Simulation summary

## orthorhombic BaMg6Ag2Au2 in Amm2
r²SCAN results
unit-cell parameter a: 4.453 Å
unit-cell edge length b: 7.948 Å
unit-cell parameter c: 13.74 Å
mass density: 6.096 g/cm³
mean nearest-neighbour distance: 2.847 Å

## Bi2AlSe4Br in C2/m
r2SCAN+rVV10 shifted to the HSE06 gap results
index of refraction at 589 nm almost perpendicular to the ab-plane: 3.46
refractive index at 589 nm for light polarized along b: 3.76
589 nm refractive index along an indicatrix axis inclined at 5° to a: 3.87

## hexagonal Ti6Si2B in P-62m, spin-orbit: if heavy
isotropic Eliashberg theory in r2SCAN results
superconducting Tc within the isotropic approximation to Eliashberg theory: 0.0 K

## PtSSe in P63mc, on the lattice of HfSSe
rev-vdW-DF2 results
electron band mass: 0.31 m₀